DFT results

When AgAu2AlTe4 (space group I-42m) is calculated with r2SCAN+rVV10, the unscreened Drude plasma frequency ħω_p is 3.32 eV, the lowest unscreened intraband plasma energy over electric-field directions is 3.09 eV, the energy of the lowest plasmon mode is 1.87 eV, the spectral width of the transmission window above the plasmon is 0.00 eV, the percentage of solar radiation absorbed by an opaque slab is 56 % and the daylight transmittance of a 10 nm film is 84 %.
When FeIr4ZnGa2 (space group P4/mmm) is calculated with GGA-PBEsol, the maximum atom-resolved spin moment is 3.186 Bohr magnetons.